Computed values

HSE06 hybrid DFT predicts that rhombohedral Hf6NO (space group #148) has a conventional cell volume (hexagonal axes) of 416.7 Å³ and a number of formula units Z of 3.

PET-OMat-S (machine-learned potential) predicts that FeCoMn2 (space group F-43m) has a conventional cell volume (Z = 4) of 180.6 Å³ and a volume per atom of 11.28 Å³.

OFR2 gives AlBiS2 (space group P2/c) a conventional cell volume of 172.8 Å³, a number of formula units Z of 2 and a volume per atom of 21.60 Å³.

r2SCAN meta-GGA predicts that hexagonal Th2PbC (space group #194) has a conventional cell volume (Z = 2) of 205.1 Å³ and a volume per atom of 25.64 Å³.

r2SCAN meta-GGA predicts that rhombohedral NaCoSeS (space group #160) has a conventional cell volume (hexagonal axes, 12 atoms) of 211.7 Å³.

GGA-PBEsol predicts that hexagonal TaZrCGe (space group #187) has a conventional cell volume of 119.2 Å³, a number of atoms in the cell of 8 and a volume per atom of 14.90 Å³.

r2SCAN meta-GGA gives monoclinic CsSb4F13 (space group #5) a conventional cell volume (36 atoms) of 631.1 Å³.

HSE06+D3 gives PdZrCl8 (space group P2) a conventional cell volume of 251.5 Å³, a number of formula units Z of 1 and a volume per atom of 25.15 Å³.

r²SCAN+rVV10 predicts that PbSnMo2S6 (space group P1) has a conventional cell volume (Z = 2) of 426.4 Å³.

revPBE+D3 gives orthorhombic LaNi12B6 (space group #36) a conventional cell volume (76 atoms) of 756.2 Å³ and a volume per atom of 9.950 Å³.

r²SCAN+rVV10 predicts that triclinic titanium trichloride (TiCl3) (space group #2) has a conventional cell volume of 410.1 Å³, a number of atoms in the cell of 16 and a volume per atom of 25.63 Å³.

r2SCAN meta-GGA gives tetragonal Pt2CuGa (space group #123) a conventional cell volume (4 atoms) of 55.92 Å³ and a volume per atom of 13.98 Å³.

HSE06 hybrid DFT predicts that orthorhombic NaTlPtSe2 (space group #36) has a conventional cell volume (Z = 4) of 505.2 Å³.

optB88-vdW predicts that Ge8SSe5Te2 (space group Pm) has a conventional cell volume of 419.3 Å³ and a number of atoms in the cell of 16.

rev-vdW-DF2 predicts that monoclinic LiTlCl4 (space group #12) has a conventional cell volume of 287.9 Å³, a number of formula units Z of 2 and a volume per atom of 23.99 Å³.

r²SCAN+rVV10 gives monoclinic tin thiohypodiphosphate (Sn2P2S6) (space group #9) a conventional cell volume of 980.0 Å³ and a number of atoms in the cell of 40.

r2SCAN meta-GGA predicts that orthorhombic CeNiOs2B2 (space group #65) has a conventional cell volume of 151.9 Å³, a number of atoms in the cell of 12 and a volume per atom of 12.66 Å³.

MACE-MPA-0 (machine-learned potential) predicts that tetragonal Cu4SO3 (space group #121) has a conventional cell volume of 200.9 Å³, a number of formula units Z of 2 and a volume per atom of 12.55 Å³.

r2SCAN meta-GGA gives cubic ReIr3 (space group #221) a conventional cell volume of 57.00 Å³ and a number of formula units Z of 1.

rev-vdW-DF2 predicts that GeSn3S3Se5 (space group P3m1) has a conventional cell volume of 289.9 Å³ and a number of formula units Z of 1.

r²SCAN+rVV10 gives monoclinic Sc2CF2 (space group #11) a conventional cell volume (Z = 2) of 122.5 Å³ and a volume per atom of 12.25 Å³.

r²SCAN+D3(BJ) gives trigonal Sr2SeI2 (space group #164) a conventional cell volume (5 atoms) of 194.2 Å³.

GGA-PBEsol predicts that monoclinic Na2TeBr4I2 (space group #12) has a conventional cell volume (18 atoms) of 595.8 Å³.

GGA-PBEsol predicts that rhombohedral Ti2CN (space group #166) has a conventional cell volume (hexagonal axes) of 230.6 Å³ and a number of formula units Z of 6.

DFT-LDA gives bixbyite indium oxide a conventional cell volume of 1018 Å³ and a number of atoms in the cell of 80.

r²SCAN+rVV10 gives triclinic tin(II) thiocyanate (Sn(SCN)2) (space group #2) a conventional cell volume of 272.2 Å³ and a number of atoms in the cell of 14.

r2SCAN meta-GGA predicts that rhombohedral KTlI2 (space group #160) has a conventional cell volume (hexagonal axes) of 535.9 Å³ and a number of atoms in the cell of 12.

HSEsol predicts that rhombohedral CoPtCu5 (space group #160) has a conventional cell volume (hexagonal axes, 21 atoms) of 255.5 Å³ and a volume per atom of 12.17 Å³.

PET-OMat-S (machine-learned potential) gives tetragonal Cs2InCl5 (space group #123) a conventional cell volume of 305.4 Å³ and a number of formula units Z of 1.

r2SCAN meta-GGA gives monoclinic Ti4Cr2Ga3C3 (space group #15) a conventional cell volume (Z = 4) of 609.1 Å³.

r2SCAN meta-GGA predicts that trigonal Ta7W9Mo2 (space group #164) has a conventional cell volume of 298.4 Å³ and a number of atoms in the cell of 18.

r2SCAN meta-GGA gives tetragonal LaNi5Sb3 (space group #123) a conventional cell volume of 156.2 Å³, a number of formula units Z of 1 and a volume per atom of 17.35 Å³.